{"formula": "hexagonal PbGe", "sg": "P6_3mc", "xc": "TM", "remark": "doubtful: the cell isn't fully relaxed", "cell volume [Å³]": 250.3, "number of formula units Z": 4}
{"formula": "cubic AcIn", "sg": "Pm-3m", "xc": "r²SCAN+rVV10", "cell volume (2 atoms) [Å³]": 68.12, "volume per atom [Å³]": 34.06}
{"formula": "LaCuAlSi2", "sg": "I-4m2", "xc": "r²SCAN", "cell volume (10 atoms) [Å³]": 181.5}
{"formula": "ScLaPt2Al2", "sg": "P-3m1", "xc": "BLYP", "cell volume (6 atoms) [Å³]": 128.5, "volume per atom [Å³]": 21.42}